Simulation summary

[r²SCAN] KInSe2 (C2/c): enthalpy of formation = -1.11 eV per atom
[r²SCAN] Sr3Sn (Pnma): volume = 42.8 Å³/atom
[r²SCAN] Cu5Si (pentacopper silicide) (P-62m): dimensionless electron–phonon coupling (EPC) strength λ = 0.33, proportion of the total e-ph coupling strength λ carried by the three lowest-lying branches = 34 %, T_c = 0.00 K, T_c (anisotropic) = 0.00 K, phonon-enhanced Sommerfeld coefficient = 5.8 mJ/(K² mol of formula units), spin-summed density of states at the Fermi energy = 0.31 per eV per atom
[PET-OMat-S+D3(BJ) (machine-learned potential)] Hg3Zn3Se4Te2 (Cm), at 1.5 GPa: min. optical phonon freq. at Γ (imag. as negative) = 11.09 cm^-1
[r²SCAN] Ba4Sn3O10 (I4/mmm): thermal pressure coefficient along the a axis at 300 K = 3.6 MPa/K, thermal pressure slope ∂P_th/∂T along b at 300 K = 3.6 MPa/K, thermal pressure coefficient along the c axis at 300 K = 3.8 MPa/K
[r²SCAN+U] TlCrP2O7 (P2_1/c): Curie–Weiss θ = -4.4 K
[Boltzmann equation in r²SCAN, with O's mass set to 1] RuTa2O7F (Cmmm), temperature: 300, mass of: O, mass: 1.0 (remark: without scattering by spins): Tr(κ_ph)/3 at T = 300 K from the phonon Boltzmann equation at the r2SCAN level, with one atomic species assigned a different mass = 45.30 W/m·K, maximum directional κ_L at 300 K from the r2SCAN phonon Boltzmann transport equation with one element's mass modified = 64.70 W/m·K, minimum over directions of the lattice thermal conductivity κ_l at 300 K from r2SCAN Boltzmann transport with mass substitution on one element = 33.25 W/m·K, ratio of κ_ph along the most conductive direction to that along the least conductive at 300 K with one element assigned a different mass (Boltzmann transport, r²SCAN meta-GGA) = 1.95, direction-averaged κ_L at 300 K without isotope scattering (r2SCAN phonon BTE, modified atomic mass for one element) = 47.26 W/m·K, BTE-calculated LTC along the a axis at 300 K using r2SCAN with one element assigned a different mass = 33.25 W/m·K
[HSE] Ca8N4S (F-43m): high-frequency dielectric constant = 6.93, refractive index (RI) = 2.63, birefringence Δn = 0.000, reflectance in the transparent region below the gap = 0.202, electronic contribution to the polarizability = 46.3 Å³ per formula unit
[r²SCAN] Rb2WAs2O9 (P-1): occupation n_4p per Rb atom = 6.0, VBM-referenced center of mass of the occupied Rb 4p partial DOS = -7.87 eV, occupation n_5d per W atom = 3.1, VBM-referenced center of mass of the occupied W 5d partial DOS = -3.69 eV, occupation n_4s per As atom = 0.5, VBM-referenced center of mass of the occupied As 4s partial DOS = -8.33 eV
[r²SCAN] Er2Rh12Ge7 (P-6), (12-31) facet: E_surf = 1.68 J m⁻²
[HSE06, with r²SCAN's spin-orbit correction] Rb2GeS3 (C2/m): calculated band gap E_g in the photovoltaic cell = 3.39 eV
[r²SCAN] ZnAlON (Pmc2_1): Fröhlich-model mass m* of valence-band holes = 1.1 m_0, Fröhlich effective mass for electrons = 0.28 m_0
[r²SCAN] MgNi2O3 (P-3m1): shear modulus of elasticity = 113 GPa, tensile modulus = 284 GPa
[r²SCAN] LaYS3 (lanthanum yttrium sulfide) (P2_1/m): F_vib including zero-point energy at 50 K = 34 meV per atom, F_vib including zero-point energy at 100 K = 30 meV per atom, F_vib including zero-point energy at 200 K = 13 meV per atom, F_vib including zero-point energy at 298 K = -15 meV per atom, F_vib including zero-point energy at 600 K = -142 meV per atom, F_vib including zero-point energy at 1000 K = -371 meV per atom
[r²SCAN] K2TiS3 (C2/c), point defect v(S)^{×}: E_f(V_X) for the most electronegative element X = 2.60 eV, total magnetic moment change ΔM upon vacancy formation = 0.00 Bohr magnetons
[r²SCAN] Cu2Au4Ge (Cmmm): DOS at the Fermi level (SOC included) = 0.33 per eV per atom